Computed values

- Ti2Mo [I4/mmm]: the learned potential PET-MAD, at its own relaxed structure and not DFT's equilibrium volume predicted by a machine-learned interatomic potential 16.62 A^3/atom, formation energy from a machine learning potential at its own optimized geometries -0.098 eV/atom, energy relative to competing phases from a machine-learning potential at its own optimized geometries 37 meV/atom